V8W in I4/mmm was studied in DFT (r2SCAN), where its unit cell volume (18 atoms) equals 243.9 Å³.